| Formula | Space group | Case | Method | Remark | Result |
|---|---|---|---|---|---|
| BiSbTe₃ | P2/m | hole-type charge carriers | r2SCAN with spin–orbit coupling | The undoped crystal's own electrons and holes change the coefficient by 10 μV/K or more up to 10¹⁹ per cm³ at 300 K, up to 10²⁰ at 600 K and up to 10²⁰ at 900 K, and the second set's often at heavier doping and lower temperature too. Those values hang on the gap, and on giving electrons and holes the same relaxation time. r2SCAN usually makes a gap too narrow. HSE06 gives these bands a gap of 0.12 eV | highest power factor over relaxation time (300 K) 21 ×10¹⁰ W/(m K² s); highest power factor over relaxation time (600 K) 36 ×10¹⁰ W/(m K² s) |
| VTaCu₆S₈ | P4̄m2 | hole-type charge carriers | HSE06 with spin–orbit coupling | - | highest power factor over relaxation time (300 K) 16 ×10¹⁰ W/(m K² s); highest power factor over relaxation time (600 K) 40 ×10¹⁰ W/(m K² s); highest power factor over relaxation time (900 K) 53 ×10¹⁰ W/(m K² s) |
| SrSe2 | I4/mcm | electrons | r2SCAN with spin–orbit coupling | The undoped crystal's own electrons and holes change the coefficient by 10 μV/K or more up to 10¹⁸ per cm³ at 900 K, and the second set's often at heavier doping and lower temperature too. Those values hang on the gap, and on giving electrons and holes the same relaxation time. r2SCAN usually makes a gap too narrow. HSE06 gives these bands a gap of 1.47 eV | highest power factor over relaxation time (with a coefficient of at least 100 microvolt per K, 300 K) 29 ×10¹⁰ W/(m K² s) |
| Ta2NiSe5 | Cmcm | electrons | r2SCAN with spin–orbit coupling | The undoped crystal's own electrons and holes change the coefficient by 10 μV/K or more up to 10²⁰ per cm³ at 300 K, up to 10²¹ at 600 K and up to 10²¹ at 900 K, and the second set's often at heavier doping and lower temperature too. Those values hang on the overlap, and on giving electrons and holes the same relaxation time. r2SCAN can close a real gap | highest power factor over relaxation time (300 K) 12 ×10¹⁰ W/(m K² s); highest power factor over relaxation time (600 K) 17 ×10¹⁰ W/(m K² s); highest power factor over relaxation time (900 K) 21 ×10¹⁰ W/(m K² s) |
| ThBaBr₆ | Pmma | mobile electrons | HSE06 with spin–orbit coupling | - | highest power factor over relaxation time (300 K) 2.6 ×10¹⁰ W/(m K² s); highest power factor over relaxation time (600 K) 3.1 ×10¹⁰ W/(m K² s); highest power factor over relaxation time (900 K) 3.0 ×10¹⁰ W/(m K² s) |
| BiSb₃Te₆ | Cm | mobile electrons | r2SCAN with spin–orbit coupling | The undoped crystal's own electrons and holes change the coefficient by 10 μV/K or more up to 10¹⁸ per cm³ at 300 K, up to 10¹⁹ at 600 K and up to 10²⁰ at 900 K, and the second set's often at heavier doping and lower temperature too. Those values, of which some even have their sign reversed, hang on the gap, and on giving electrons and holes the same relaxation time. r2SCAN usually makes a gap too narrow. HSE06 gives these bands a gap of 0.12 eV | highest power factor over relaxation time (with a coefficient of at least 100 microvolt per K, 600 K) 11 ×10¹⁰ W/(m K² s); highest power factor over relaxation time (with a coefficient of at least 100 microvolt per K, 900 K) 22 ×10¹⁰ W/(m K² s) |
| SnCdAg₂Se₃S | Cm | hole-type charge carriers | HSE06 with spin–orbit coupling | - | highest power factor over relaxation time (with a coefficient of at least 100 microvolt per K, 300 K) 6.9 ×10¹⁰ W/(m K² s) |
| villiaumite (NaF) | - | hole-type charge carriers | r2SCAN with spin–orbit coupling | The holes are so heavy that they may hop rather than move in bands, which the calculation assumes | highest power factor over relaxation time (300 K) 18 ×10¹⁰ W/(m K² s); highest power factor over relaxation time (600 K) 35 ×10¹⁰ W/(m K² s); highest power factor over relaxation time (900 K) 44 ×10¹⁰ W/(m K² s) |